Computed values

At the vdW-DF-cx level, cubic MgYAg2 (space group Fm-3m) shows a unit cell volume (Z = 4) of 331.0 Å³.

At the r2SCAN meta-GGA level, tetragonal SrCa2MgSn2 (space group I-42d) shows a unit cell volume of 839.3 Å³ and a number of atoms in the cell of 24.

According to r2SCAN+rVV10, tetragonal Cs3MgBrCl4 (space group I4/mcm) has a unit cell volume of 1258 Å³ and a number of atoms in the cell of 36.

According to PET-OMat-S (machine-learned potential), tetragonal Mn3Co5Ni2 (space group P4/mmm) (remark: not the ground state) has a unit cell volume of 110.9 Å³ and a number of atoms in the cell of 10.

According to PBE+D3(BJ), trigonal NbWSe4 (space group P-3m1) has a unit cell volume (Z = 2) of 246.2 Å³ and a volume per atom of 20.51 Å³.

At the DFT-LDA level, trigonal InGa2As2Sb (space group P3m1) shows a unit cell volume (6 atoms) of 156.6 Å³.

At the r2SCAN meta-GGA level, tetragonal Ti3Al (space group I4/mmm) shows a unit cell volume (Z = 2) of 133.1 Å³.

At the r2SCAN meta-GGA level, hexagonal BAs (space group P63mc) shows a unit cell volume (8 atoms) of 109.4 Å³.

At the r2SCAN+rVV10 level, TlSc2F7 (space group Cmmm) shows a unit cell volume (Z = 2) of 283.0 Å³.

At the MACE-MPA-0 (machine-learned potential) level, MnP-type PtSi shows a unit cell volume (Z = 4) of 121.4 Å³.

According to PBEsol+D3, cubic K3AuO (space group Pm-3m) has a unit cell volume (5 atoms) of 135.4 Å³.

According to PET-OMat-S+D3(BJ) (machine-learned potential), SrCaZnP2 (space group Cmc21) has a unit cell volume of 450.1 Å³, a number of formula units Z of 4 and a volume per atom of 22.51 Å³.

At the CHGNet 0.3.0 (machine-learned potential) level, monoclinic SrAl4O7 (space group C2/c) shows a unit cell volume (48 atoms) of 647.8 Å³.

At the r2SCAN meta-GGA level, monoclinic La3Al2Sn4 (space group C2/m) shows a unit cell volume of 497.3 Å³ and a number of formula units Z of 2.

At the PET-OMat-S (machine-learned potential) level, cubic W3Au (space group Pm-3n) shows a unit cell volume (8 atoms) of 131.1 Å³ and a volume per atom of 16.39 Å³.

According to DFT-LDA, tetragonal SnPbSi2Ge4 (space group I-4) has a unit cell volume of 383.0 Å³ and a number of formula units Z of 2.

At the DFT (PBEsol) level, triclinic Zn3CdSn4As6Sb2 (space group P1) shows a unit cell volume (16 atoms) of 436.0 Å³ and a volume per atom of 27.25 Å³.

According to r2SCAN meta-GGA, monoclinic La3Si2O8Cl (space group C2/c) has a unit cell volume of 832.2 Å³, a number of formula units Z of 4 and a volume per atom of 14.86 Å³.

At the PET-OMat-S (machine-learned potential) level, cubic Mo4GaTe8 (space group F-43m) shows a unit cell volume (52 atoms) of 1324 Å³ and a volume per atom of 25.45 Å³.

At the WC level, SnGeO4 (space group Cmmm) shows a unit cell volume of 133.4 Å³, a number of atoms in the cell of 12 and a volume per atom of 11.12 Å³.

According to r2SCAN meta-GGA, orthorhombic Ca3Pd2Al2 (space group Pbcm) has a unit cell volume (28 atoms) of 653.5 Å³.

According to r2SCAN meta-GGA, tetragonal HfNi2Si3 (space group I4/mmm) has a unit cell volume (Z = 4) of 364.6 Å³.

According to HSE06 hybrid DFT, Mn2NiSn3 (space group Cmmm) has a unit cell volume of 245.3 Å³, a number of formula units Z of 2 and a volume per atom of 20.44 Å³.

According to PET-MAD-S 1.6 (machine-learned potential), hexagonal ordered In0.5Ga0.5O (space group P63/mmc) has a unit cell volume of 101.3 Å³ and a number of atoms in the cell of 8.

At the r2SCAN meta-GGA level, cubic CsK2Sb shows a unit cell volume of 644.5 Å³ and a number of formula units Z of 4.

At the MACE-MPA-0 (machine-learned potential) level, hexagonal WCo (space group P-6m2) shows a unit cell volume (Z = 1) of 26.62 Å³ and a volume per atom of 13.31 Å³.

At the PBE+U level, Rb4K2Mn2O5 (space group P42/mnm) shows a unit cell volume (Z = 2) of 617.2 Å³.

At the r2SCAN meta-GGA level, BaZn2SnSi (space group I4mm) shows a unit cell volume (Z = 2) of 231.0 Å³.

At the DFT (PBEsol) level, tetragonal Sc2ZnIn (space group P4/mmm) shows a unit cell volume (4 atoms) of 79.00 Å³.

According to PET-MAD-S 1.6 (machine-learned potential), Pb4Se2STe (space group Cm) has a unit cell volume of 483.1 Å³ and a number of formula units Z of 2.

At the r2SCAN meta-GGA level, tetragonal La2Zn3Ga5 (space group P-4m2) shows a unit cell volume (10 atoms) of 197.0 Å³.

According to r2SCAN+U, monoclinic CaLaCoRuO6 (space group P21) has a unit cell volume of 239.6 Å³ and a number of formula units Z of 2.